Calculations on Mg2TiSnO6 [R3] (at 300 K) with DFT-r2SCAN yield a median mean free path of heat-carrying phonons of 73 nm, a median speed of heat-carrying phonons of 4.3 km s⁻¹ and a κ-weighted median phonon relaxation time of 13 ps. Calculations on Pd$_{4}$PtZn$_{3}$ [Pmmm, orthorhombic] with DFT-r2SCAN yield a reflectivity (450 nm) of 58 %, a reflectivity (550 nm) of 61 %, a reflectivity (633 nm) of 63 % and a reflectivity (650 nm) of 63 %. With DFT-r2SCAN, we obtain for CdTi2C [R-3m] a mean atomic volume of 14.9 A^3/atom. Calculations on Hf2ZrN4 [Cmcm] with DFT-r2SCAN yield a m*$_{DOS}$ (electrons) of 0.63 m_e, an effective density of states at the conduction band edge at 300 K of 1.2e+19 cm^-3, an energy offset of the second conduction band from the first of 0.71 eV, an effective mass of a hole (m*$_{h}$) of 0.91 m_e, a hole density-of-states effective mass of 1.3 m_e and a N$_{v}$ at 300 K of 3.9e+19 cm^-3.